Calculated properties

At the DFT-r2SCAN level, Sn2Y2Ca (P4/mbm) shows an interband imaginary permittivity ε″ at 3 eV of 12 and an interband imaginary permittivity ε″ at 5 eV of 8.5.